Calculated properties

CdPSe3/WSTe van der Waals heterostructure / r²SCAN+rVV10 with HSE06 band edges / E_c(CdPSe3) - E_c(WSTe): -0.872 eV
ZrNI/MoTeSe van der Waals heterostructure / r²SCAN+rVV10 with HSE06 band edges / E_c(ZrNI) - E_c(MoTeSe): -0.0559 eV
HfSe2/GaS van der Waals heterostructure / r²SCAN+rVV10 with HSE06 band edges / E_c(HfSe2) - E_c(GaS): -1.22 eV
WTeS/Cu2WS4 van der Waals heterostructure / r²SCAN+rVV10 with HSE06 band edges / E_c(WTeS) - E_c(Cu2WS4): -0.538 eV